| formula | space group | case | method | linear specific heat coefficient γ [mJ/(mol K²)] | lab value |
|---|---|---|---|---|---|
| Co₂AgCu₃ | P4/mmm, No. 123 | - | PBEsol+DMFT | 112.08 | - |
| Ti3Si5 | P-62m | on the lattice of Sc3Si5 | PBEsol+DMFT | 16.216 | - |
| Ru₂Mn | P3̄m1, No. 164 | on the lattice of Fe2Mn | PBEsol+DMFT | 32.70 | - |
| NiSnSb₂ | P3m1, No. 156 | (112̄0) facet, 6.1 Å film | PBEsol+DMFT | 9.600 | - |
| Ir₁₂FeCo₂ | I4/m, No. 87 | - | PBEsol+DMFT | 76.35 | - |
| MnB₄ | Pnnm, No. 58 | +0.75% uniaxial strain along [001] | PBEsol+DMFT | 9.520 | - |
| CoPd₂Al₃ | P4/mmm, No. 123 | (110) facet, 6.2 Å film | PBEsol+DMFT | 11.514 | - |
| Co₃CuAl₃ | Cm, No. 8 | - | PBEsol+DMFT | 56.798 | - |
| ZrTi₂C₃ | I4/mmm, No. 139 | (110) facet, 4.4 Å film | PBEsol+DMFT | 3.210 | - |
| 1T-NbTe₂ | P3̄m1, No. 164 | - | PBEsol+DMFT | 6.186 | NbTe2 (C2/m): Sommerfeld coefficient 3 mJ/(mol K²) |
| Ni₄Zn | - | (110)-oriented slab, about 12 Å thick ({210} on the underlying cubic axes) | PBEsol+DMFT | 64.35 | - |
| RhIn2 | P4/mmm | - | PBEsol+DMFT | 3.564 | - |